r²SCAN+rVV10 predicts that SnMnAg2Te4 [Pmn2_1, #31] has a Bader partial charge averaged over Ag sites of 0.14 e, a Bader partial charge averaged over Mn sites of 0.96 e, a Bader partial charge averaged over Sn sites of 0.83 e and a Bader partial charge averaged over Te sites of -0.52 e. r2SCAN predicts that GaNi9Y2 [Cmmm, #65] has a Bader partial charge averaged over Y sites of 1.72 e, a Bader partial charge averaged over Ni sites of -0.39 e and a Bader partial charge averaged over Ga sites of 0.07 e. r²SCAN+rVV10 gives Bi2CdBa [I4/mmm, #139] a Bader partial charge averaged over Ba sites of 1.25 e, a Bader partial charge averaged over Cd sites of 0.19 e and a Bader partial charge averaged over Bi sites of -0.72 e. r²SCAN+rVV10 predicts that C15H15N3O5S [P-1, #2] has a Bader partial charge averaged over C sites of 0.31 e, a Bader partial charge averaged over H sites of 0.17 e, a Bader partial charge averaged over O sites of -1.33 e, a Bader partial charge averaged over N sites of -1.35 e and a Bader partial charge averaged over S sites of 3.40 e. r2SCAN predicts that SnAu2Ba5 [I4/mcm, #140] has a Bader partial charge averaged over Ba sites of 1.04 e, a Bader partial charge averaged over Au sites of -1.46 e and a Bader partial charge averaged over Sn sites of -2.20 e. r2SCAN predicts that Tc4GdGe2 [Cmmm, #65] has a Bader partial charge averaged over Gd sites of 1.62 e, a Bader partial charge averaged over Tc sites of -0.05 e and a Bader partial charge averaged over Ge sites of -0.71 e. r²SCAN+U gives TiLaF6 [Immm, #71] a Bader partial charge averaged over La sites of 2.41 e, a Bader partial charge averaged over Ti sites of 2.24 e and a Bader partial charge averaged over F sites of -0.78 e. r²SCAN+rVV10 gives C18H15Cl2N3O2 [P-1] a Bader partial charge averaged over C sites of 0.18 e, a Bader partial charge averaged over H sites of 0.11 e, a Bader partial charge averaged over O sites of -1.02 e, a Bader partial charge averaged over N sites of -0.80 e and a Bader partial charge averaged over Cl sites of -0.23 e. r²SCAN+rVV10 gives Rb2AgLuCl6 [Fm-3m] a Bader partial charge averaged over Rb sites of 0.90 e, a Bader partial charge averaged over Ag sites of 0.65 e, a Bader partial charge averaged over Lu sites of 2.11 e and a Bader partial charge averaged over Cl sites of -0.76 e. r2SCAN predicts that RbVO2(SeO4)·3H2O [P2_1, #4] has a Bader partial charge averaged over Rb sites of 0.91 e, a Bader partial charge averaged over V sites of 2.30 e, a Bader partial charge averaged over H sites of 0.63 e, a Bader partial charge averaged over Se sites of 2.98 e and a Bader partial charge averaged over O sites of -1.11 e. r2SCAN gives Nb2BaN4 [Cc, #9] a Bader partial charge averaged over Ba sites of 1.56 e, a Bader partial charge averaged over Nb sites of 2.33 e and a Bader partial charge averaged over N sites of -1.55 e. r²SCAN+rVV10 gives TaBSe [R-3m, #166] a Bader partial charge averaged over Ta sites of 1.59 e, a Bader partial charge averaged over B sites of -0.86 e and a Bader partial charge averaged over Se sites of -0.73 e. r2SCAN gives ScNb2Ga4 [I4/mmm] a Bader partial charge averaged over Sc sites of 1.53 e, a Bader partial charge averaged over Nb sites of 0.61 e and a Bader partial charge averaged over Ga sites of -0.69 e. r2SCAN predicts that InCo6As4 [P-6m2, #187] has a Bader partial charge averaged over Co sites of 0.17 e, a Bader partial charge averaged over In sites of 0.83 e and a Bader partial charge averaged over As sites of -0.46 e. r2SCAN predicts that Ca2RuP4 [P21/c] has a Bader partial charge averaged over Ca sites of 1.44 e, a Bader partial charge averaged over Ru sites of 0.02 e and a Bader partial charge averaged over P sites of -0.72 e. r2SCAN gives Cu2Au2Ge [C2/m] a Bader partial charge averaged over Cu sites of 0.25 e, a Bader partial charge averaged over Au sites of -0.43 e and a Bader partial charge averaged over Ge sites of 0.35 e. r²SCAN+rVV10 predicts that CrGeOS [Amm2, #38] has a Bader partial charge averaged over Cr sites of 1.36 e, a Bader partial charge averaged over Ge sites of 0.87 e, a Bader partial charge averaged over O sites of -1.28 e and a Bader partial charge averaged over S sites of -0.95 e. r²SCAN+rVV10 predicts that BiMgSr2Sb [Cmc2_1, #36] has a Bader partial charge averaged over Sr sites of 1.40 e, a Bader partial charge averaged over Mg sites of 1.48 e, a Bader partial charge averaged over Bi sites of -2.09 e and a Bader partial charge averaged over Sb sites of -2.19 e. r²SCAN+U predicts that NiMgP2O7 [C2, #5] has a Bader partial charge averaged over Mg sites of 1.79 e, a Bader partial charge averaged over Ni sites of 1.44 e, a Bader partial charge averaged over P sites of 3.91 e and a Bader partial charge averaged over O sites of -1.58 e. r2SCAN gives Sn4Pd2Mg5 [Pbam, #55] a Bader partial charge averaged over Mg sites of 1.56 e, a Bader partial charge averaged over Pd sites of -1.70 e and a Bader partial charge averaged over Sn sites of -1.10 e. r2SCAN gives Hf2PdZn6 [P-3m1] a Bader partial charge averaged over Hf sites of 1.45 e, a Bader partial charge averaged over Pd sites of -0.96 e and a Bader partial charge averaged over Zn sites of -0.32 e. r²SCAN+U gives MnV4O12 [P1] a Bader partial charge averaged over Mn sites of 2.01 e, a Bader partial charge averaged over V sites of 2.35 e and a Bader partial charge averaged over O sites of -0.95 e. r2SCAN predicts that NiZr6P2 [P-62m, #189] has a Bader partial charge averaged over Zr sites of 0.99 e, a Bader partial charge averaged over Ni sites of -2.01 e and a Bader partial charge averaged over P sites of -1.97 e. r2SCAN gives Ta9O25As [I-4, #82] a Bader partial charge averaged over Ta sites of 3.06 e, a Bader partial charge averaged over As sites of 2.92 e and a Bader partial charge averaged over O sites of -1.22 e.